Cs<sub>2</sub>NpO<sub>4</sub> (cesium neptunate) in I4/mmm by r²SCAN => average electron effective mass 2.30 mₑ
AcRuTlH<sub>6</sub> in P3m1 by r²SCAN => EFG tensor eigenvalue V<sub>zz</sub> for Ac 16.2 ×10²¹ V/m², Ac-site field-gradient asymmetry parameter 0.00, EFG tensor eigenvalue V<sub>zz</sub> for Ru -4.10 ×10²¹ V/m², Ru-site field-gradient asymmetry parameter 0.00, magnitude of the Ru quadrupole coupling constant 45.6 MHz, highest pure quadrupole resonance frequency of ruthenium 13.7 MHz
alpha-aluminium oxide in R-3c, nearest-neighbor Ge<sub>Al</sub>–Ge<sub>Al</sub> pair by HSE06 (remark: some electrons of Ge_Al–Ge_Al(-4) may be the host's own; some electrons of Ge_Al(-3) may be the host's own) => association energy (energy cost of separating the pair) for Fermi level at the conduction band minimum -1.11 eV
quartz-type boron arsenate, point defect Si<sub>As</sub> by r2SCAN with HSE06 band edges (remark: further charges may be stable) => zero-phonon line for electron capture in charge state 0 4.41 eV, lattice relaxation energy for electron capture by the 0 charge state 1.35 eV, average phonon energy for electron capture in charge state 0 105 meV, lower bound on the electron–phonon coupling strength (Huang–Rhys S) for electron capture at defect charge 0 12.8, classical barrier for nonradiative electron capture in the 0 charge state 1.75 eV, photoluminescence peak energy for radiative recombination of a conduction-band electron with the defect in charge state 0 3.07 eV
Hf2TiAg in P4/mmm by r²SCAN => mean Hf Bader volume 20.8 Å^3, mean Ti Bader volume 14.1 Å^3, mean Ag Bader volume 22.4 Å^3
SrMgZn<sub>2</sub>Ge<sub>2</sub> in P-3m1 by r²SCAN => EFG tensor eigenvalue V<sub>zz</sub> for Sr -0.05 ×10²¹ V/m², Sr-site field-gradient asymmetry parameter 0.00, magnitude of the Sr quadrupole coupling constant 0.340 MHz, highest pure quadrupole resonance frequency of strontium 0.057 MHz, EFG tensor eigenvalue V<sub>zz</sub> for Mg 0.08 ×10²¹ V/m², Mg-site field-gradient asymmetry parameter 0.00
InP<sub>0.5625</sub>Sb<sub>0.4375</sub>/In<sub>0.125</sub>Al<sub>0.875</sub>Sb heterostructure, (001) orientation, at the in-plane lattice constant of In<sub>0.125</sub>Al<sub>0.875</sub>Sb by HSE06 + SOC => ΔE<sub>c</sub> (In<sub>0.125</sub>Al<sub>0.875</sub>Sb relative to InP<sub>0.5625</sub>Sb<sub>0.4375</sub>) 1.04 eV, ΔE<sub>v</sub> (InP<sub>0.5625</sub>Sb<sub>0.4375</sub> relative to In<sub>0.125</sub>Al<sub>0.875</sub>Sb) -0.0111 eV, calculated band gap E<sub>g</sub> of InP<sub>0.5625</sub>Sb<sub>0.4375</sub> 0.455 eV, calculated band gap E<sub>g</sub> of In<sub>0.125</sub>Al<sub>0.875</sub>Sb 1.49 eV
BaSrVF<sub>6</sub> in P-31c by r2SCAN+U => energy above the convex hull 101 meV per atom, volumetric mass density 3.92 g/cm³